Simulation summary

HSE06 + spin-orbit coupling run on triclinic Zr2ON2 (P1), negative charge carriers (e⁻) finished: Seebeck coefficient at 900 K (doping 1e+18 per cm³) = -586 μV/K, Seebeck coefficient at 900 K (doping 1e+19 per cm³) = -389 μV/K, Seebeck coefficient at 900 K (doping 1e+20 per cm³) = -200 μV/K, Seebeck coefficient at 900 K (doping 1e+21 per cm³) = -49 μV/K
HSE06 + spin-orbit coupling run on tetragonal K2Na(NH2)3 (P42/m), negative charge carriers (e⁻) finished: Seebeck coefficient at 900 K (doping 1e+18 per cm³) = -545 μV/K, Seebeck coefficient at 900 K (doping 1e+19 per cm³) = -348 μV/K, Seebeck coefficient at 900 K (doping 1e+20 per cm³) = -165 μV/K
HSE06 + spin-orbit coupling run on Rb2LiAlBi2 (Ibam), electrons finished: Seebeck coefficient at 900 K (doping 1e+18 per cm³) = -239 μV/K, Seebeck coefficient at 900 K (doping 1e+19 per cm³) = -360 μV/K, Seebeck coefficient at 900 K (doping 1e+20 per cm³) = -250 μV/K, Seebeck coefficient at 900 K (doping 1e+21 per cm³) = -136 μV/K
HSE06 + spin-orbit coupling run on monoclinic Ca2Pd(PO4)2 (C2/m), negative charge carriers (e⁻) finished: Seebeck coefficient at 900 K (doping 1e+18 per cm³) = -782 μV/K, Seebeck coefficient at 900 K (doping 1e+19 per cm³) = -584 μV/K, Seebeck coefficient at 900 K (doping 1e+20 per cm³) = -385 μV/K, Seebeck coefficient at 900 K (doping 1e+21 per cm³) = -180 μV/K
HSE06 + spin-orbit coupling run on tetragonal Zr3TiO8 (I-42m), free holes finished: Seebeck coefficient at 900 K (doping 1e+18 per cm³) = 848 μV/K, Seebeck coefficient at 900 K (doping 1e+19 per cm³) = 649 μV/K, Seebeck coefficient at 900 K (doping 1e+20 per cm³) = 451 μV/K, Seebeck coefficient at 900 K (doping 1e+21 per cm³) = 256 μV/K
HSE06 + spin-orbit coupling run on γ-TaON, free holes finished: Seebeck coefficient at 900 K (doping 1e+18 per cm³) = 801 μV/K, Seebeck coefficient at 900 K (doping 1e+19 per cm³) = 602 μV/K, Seebeck coefficient at 900 K (doping 1e+20 per cm³) = 404 μV/K, Seebeck coefficient at 900 K (doping 1e+21 per cm³) = 204 μV/K
r2SCAN + spin-orbit coupling run on inverse spinel MgGa2O4 (Imma), holes finished: Seebeck coefficient at 900 K (doping 1e+18 per cm³) = 869 μV/K, Seebeck coefficient at 900 K (doping 1e+19 per cm³) = 671 μV/K, Seebeck coefficient at 900 K (doping 1e+20 per cm³) = 474 μV/K, Seebeck coefficient at 900 K (doping 1e+21 per cm³) = 282 μV/K
HSE06 + spin-orbit coupling run on rhombohedral KBe2(BO3)F2 (R-3c), negative charge carriers (e⁻) finished: Seebeck coefficient at 900 K (doping 1e+18 per cm³) = -570 μV/K, Seebeck coefficient at 900 K (doping 1e+19 per cm³) = -373 μV/K, Seebeck coefficient at 900 K (doping 1e+20 per cm³) = -187 μV/K
r2SCAN + spin-orbit coupling run on rhombohedral KBrF6 (R-3m), negative charge carriers (e⁻) (remark: The electrons are so heavy that they may hop rather than move in bands, which the calculation assumes) finished: Seebeck coefficient at 900 K (doping 1e+18 per cm³) = -838 μV/K, Seebeck coefficient at 900 K (doping 1e+19 per cm³) = -640 μV/K, Seebeck coefficient at 900 K (doping 1e+20 per cm³) = -442 μV/K, Seebeck coefficient at 900 K (doping 1e+21 per cm³) = -241 μV/K
HSE06 + spin-orbit coupling run on rhombohedral CsSbF6 (R-3), free holes (remark: The holes are so heavy that they may hop rather than move in bands, which the calculation assumes) finished: Seebeck coefficient at 900 K (doping 1e+18 per cm³) = 924 μV/K, Seebeck coefficient at 900 K (doping 1e+19 per cm³) = 726 μV/K, Seebeck coefficient at 900 K (doping 1e+20 per cm³) = 527 μV/K, Seebeck coefficient at 900 K (doping 1e+21 per cm³) = 328 μV/K
r2SCAN + spin-orbit coupling run on AgBiTe2 (R-3m), electrons (remark: The undoped crystal's own electrons and holes change the coefficient by 10 μV/K or more up to 10²⁰ per cm³ at 300 K, up to 10²⁰ at 600 K and up to 10²⁰ at 900 K, and the second set's often at heavier doping and lower temperature too. Those values, of which some even have their sign reversed, hang on the overlap, and on giving electrons and holes the same relaxation time. r2SCAN can close a real gap. HSE06 gives these bands a gap of 0.15 eV) finished: Seebeck coefficient at 900 K (doping 1e+18 per cm³) = 17 μV/K, Seebeck coefficient at 900 K (doping 1e+19 per cm³) = 12 μV/K, Seebeck coefficient at 900 K (doping 1e+20 per cm³) = -29 μV/K, Seebeck coefficient at 900 K (doping 1e+21 per cm³) = -96 μV/K
r2SCAN + spin-orbit coupling run on monoclinic YCu2ScTe4 (P2/m), free holes (remark: The undoped crystal's own electrons and holes change the coefficient by 10 μV/K or more up to 10¹⁸ per cm³ at 300 K, up to 10¹⁹ at 600 K and up to 10²⁰ at 900 K, and the second set's often at heavier doping and lower temperature too. Those values hang on the gap, and on giving electrons and holes the same relaxation time. r2SCAN usually makes a gap too narrow. HSE06 gives these bands a gap of 0.49 eV) finished: Seebeck coefficient at 900 K (doping 1e+18 per cm³) = 55 μV/K, Seebeck coefficient at 900 K (doping 1e+19 per cm³) = 107 μV/K, Seebeck coefficient at 900 K (doping 1e+20 per cm³) = 172 μV/K, Seebeck coefficient at 900 K (doping 1e+21 per cm³) = 64 μV/K
HSE06 + spin-orbit coupling run on Ruddlesden–Popper Cs2SnI2Cl2 (I4/mmm), electrons finished: Seebeck coefficient at 900 K (doping 1e+18 per cm³) = -558 μV/K, Seebeck coefficient at 900 K (doping 1e+19 per cm³) = -361 μV/K, Seebeck coefficient at 900 K (doping 1e+20 per cm³) = -178 μV/K, Seebeck coefficient at 900 K (doping 1e+21 per cm³) = -77 μV/K
HSE06 + spin-orbit coupling run on Bi4SnS7 (P-3m1), holes finished: Seebeck coefficient at 900 K (doping 1e+18 per cm³) = -191 μV/K, Seebeck coefficient at 900 K (doping 1e+19 per cm³) = -73 μV/K, Seebeck coefficient at 900 K (doping 1e+20 per cm³) = 322 μV/K, Seebeck coefficient at 900 K (doping 1e+21 per cm³) = 154 μV/K
HSE06 + spin-orbit coupling run on cubic CaPo (Fm-3m), negative charge carriers (e⁻) finished: Seebeck coefficient at 900 K (doping 1e+18 per cm³) = -618 μV/K, Seebeck coefficient at 900 K (doping 1e+19 per cm³) = -422 μV/K, Seebeck coefficient at 900 K (doping 1e+20 per cm³) = -230 μV/K, Seebeck coefficient at 900 K (doping 1e+21 per cm³) = -82 μV/K
HSE06 + spin-orbit coupling run on orthorhombic SrCaZr2O6 (Cmmm), negative charge carriers (e⁻) finished: Seebeck coefficient at 900 K (doping 1e+18 per cm³) = -648 μV/K, Seebeck coefficient at 900 K (doping 1e+19 per cm³) = -450 μV/K, Seebeck coefficient at 900 K (doping 1e+20 per cm³) = -258 μV/K, Seebeck coefficient at 900 K (doping 1e+21 per cm³) = -98 μV/K
HSE06 + spin-orbit coupling run on rhombohedral ScWN3 (R3c), free holes finished: Seebeck coefficient at 900 K (doping 1e+18 per cm³) = 868 μV/K, Seebeck coefficient at 900 K (doping 1e+19 per cm³) = 670 μV/K, Seebeck coefficient at 900 K (doping 1e+20 per cm³) = 472 μV/K, Seebeck coefficient at 900 K (doping 1e+21 per cm³) = 273 μV/K
HSE06 + spin-orbit coupling run on trigonal AlSiCN (P3m1), negative charge carriers (e⁻) finished: Seebeck coefficient at 900 K (doping 1e+18 per cm³) = -707 μV/K, Seebeck coefficient at 900 K (doping 1e+19 per cm³) = -509 μV/K, Seebeck coefficient at 900 K (doping 1e+20 per cm³) = -315 μV/K, Seebeck coefficient at 900 K (doping 1e+21 per cm³) = -141 μV/K
HSE06 + spin-orbit coupling run on tetragonal Ba2HfTiO6 (P4mm), free holes finished: Seebeck coefficient at 900 K (doping 1e+18 per cm³) = 775 μV/K, Seebeck coefficient at 900 K (doping 1e+19 per cm³) = 577 μV/K, Seebeck coefficient at 900 K (doping 1e+20 per cm³) = 380 μV/K, Seebeck coefficient at 900 K (doping 1e+21 per cm³) = 194 μV/K
r2SCAN + spin-orbit coupling run on Y(SeO4)F (C2/m), holes (remark: The holes are so heavy that they may hop rather than move in bands, which the calculation assumes) finished: Seebeck coefficient at 900 K (doping 1e+18 per cm³) = 863 μV/K, Seebeck coefficient at 900 K (doping 1e+19 per cm³) = 664 μV/K, Seebeck coefficient at 900 K (doping 1e+20 per cm³) = 466 μV/K, Seebeck coefficient at 900 K (doping 1e+21 per cm³) = 268 μV/K
HSE06 + spin-orbit coupling run on orthorhombic YOF (Pnma), negative charge carriers (e⁻) finished: Seebeck coefficient at 900 K (doping 1e+18 per cm³) = -606 μV/K, Seebeck coefficient at 900 K (doping 1e+19 per cm³) = -410 μV/K, Seebeck coefficient at 900 K (doping 1e+20 per cm³) = -235 μV/K, Seebeck coefficient at 900 K (doping 1e+21 per cm³) = -144 μV/K
HSE06 run on rock-salt NdSb, free holes finished: Seebeck coefficient at 900 K (doping 1e+18 per cm³) = -9 μV/K, Seebeck coefficient at 900 K (doping 1e+19 per cm³) = -9 μV/K, Seebeck coefficient at 900 K (doping 1e+20 per cm³) = -7 μV/K, Seebeck coefficient at 900 K (doping 1e+21 per cm³) = 22 μV/K
HSE06 + spin-orbit coupling run on hexagonal LaAgO2 (P63/mmc), negative charge carriers (e⁻) finished: Seebeck coefficient at 900 K (doping 1e+18 per cm³) = -728 μV/K, Seebeck coefficient at 900 K (doping 1e+19 per cm³) = -530 μV/K, Seebeck coefficient at 900 K (doping 1e+20 per cm³) = -333 μV/K, Seebeck coefficient at 900 K (doping 1e+21 per cm³) = -150 μV/K
HSE06 + spin-orbit coupling run on monoclinic Sb2OSe2 (C2/m), free holes finished: Seebeck coefficient at 900 K (doping 1e+18 per cm³) = 719 μV/K, Seebeck coefficient at 900 K (doping 1e+19 per cm³) = 585 μV/K, Seebeck coefficient at 900 K (doping 1e+20 per cm³) = 388 μV/K, Seebeck coefficient at 900 K (doping 1e+21 per cm³) = 192 μV/K